Calculated properties

formula & symmetry & system & theory & remark & result \\
\hline
C4H10Hg2O6P2 & P21/c & - & r2SCAN+rVV10 & - & energy separation between the two highest valence bands 0.00 eV \\
Cu$_2$O(SeO$_4$) & #15 & - & r2SCAN+U & - & average volume per atom 11.6 Å3/atom \\
Li$_3$CrV$_4$O$_8$ & #12 & - & r2SCAN+U & - & density of states effective mass for electrons 1.3 m₀; CB effective density of states at 300 K 3.8e+19 per cm³; spacing of the two lowest conduction bands in the spin channel of the CBM 1.60 eV; energy separation to the opposite-spin conduction band minimum 0.02 eV; effective hole mass 1.1 m₀; hole density-of-states effective mass 2.1 m₀ \\
ZrPdCuSi2 & I-4m2 & dilute As solute & r²SCAN & it replaces Si & enthalpy of solution at saturation 0.92 eV; change in volume on solute incorporation 3.3 Å³ per solute atom \\
Cd4ZnSe5 & R3m & - & r2SCAN and r2SCAN+rVV10 & signs depend on the cell's orientation & 33 component of the linear electro-optic tensor r -4.62 pm/V; 22 component of the linear electro-optic tensor r 2.86 pm/V; 51 component of the linear electro-optic tensor r 1.87 pm/V; 13 component of the linear electro-optic tensor r 1.69 pm/V \\
ScAsS & #11 & - & r2SCAN, harmonic & - & lowest zone-centre optical mode frequency calculated with r2SCAN (negative if imaginary) 94 cm^-1; max. phonon frequency at q = 0 (r2SCAN, without NAC) 282 cm^-1; r2SCAN frequency of the softest cell-doubling mode (imaginary shown as negative) 55 cm^-1; r2SCAN most negative phonon frequency (0 if no imaginary modes) 0 cm^-1; maximum phonon energy ħω_max (r²SCAN) 327 cm^-1; avg. phonon freq. (DFT, r2SCAN) 198 cm^-1 \\
BiMgNi2O6 & R3 & - & r2SCAN+rVV10, harmonic & - & lowest zone-centre optical mode frequency calculated with r2SCAN (negative if imaginary) 153 cm^-1; max. phonon frequency at q = 0 (r2SCAN, without NAC) 590 cm^-1; r2SCAN frequency of the softest cell-doubling mode (imaginary shown as negative) 86 cm^-1; r2SCAN most negative phonon frequency (0 if no imaginary modes) 0 cm^-1; maximum phonon energy ħω_max (r²SCAN) 591 cm^-1; avg. phonon freq. (DFT, r2SCAN) 349 cm^-1 \\
Mg$_2$SnSiAs$_4$ & #82 & Al$_\text{Si}$ center & r2SCAN+rVV10 with HSE06 band edges & - & trap level E$_t$ − E$_v$ (0/1-) 0.07 eV; trap depth E$_c$ − E$_t$ (0/1-) 1.82 eV \\
NiPdP & #189 & - & r²SCAN & - & dimensionless electron–phonon coupling (EPC) strength λ 0.59; percentage of the electron-phonon coupling constant λ from the three lowest branches 30 %; T$_c$ 1.9 K; anisotropic T$_c$ 2.1 K; McMillan T$_c$ 2.3 K; Tc (Allen-Dynes) 2.4 K \\
periclase (MgO) & - & v$_\text{O}$–Ti$_\text{Mg}$ complex & PBE0 & Ti_Mg–v_O(+4) may not be converged & trap level E$_t$ − E$_v$ (4+/3+) 1.95 eV \\
Cu$_2$Al$_2$Te$_3$Se (001) surface & #5 & terminated by Te over Al, from the bulk band edges & HSE & - & conduction band minimum below the vacuum level 3.50 eV \\
Cr2Pt9Sb & P4/mmm & - & r²SCAN & - & Cr–Pt nearest-neighbor distance 2.72 Å; minimum Pt–Pt interatomic distance 2.75 Å; Pt–Sb nearest-neighbor distance 2.79 Å \\